Calculated properties

- Ca2MgZnAs2Cl2 (P2_1/m): AMSET (on r2SCAN's bands) electron mobility in the cell 92.5 cm2/V·s, hole mobility (μ_h) of the cell's absorber 29.5 cm2/V·s
- Ag2BeSiTe4 (I-4): AMSET (on r2SCAN's bands) electron mobility in the cell 218.8 cm2/V·s, hole mobility (μ_h) of the cell's absorber 194.8 cm2/V·s
- LiMgCdAlTe4 (I-4), light: 450, lifetime: 1, gap: HSE06, bands: semilocal: AMSET (on r2SCAN's bands) electron mobility in the cell 186.8 cm2/V·s, hole mobility (μ_h) of the cell's absorber 30.3 cm2/V·s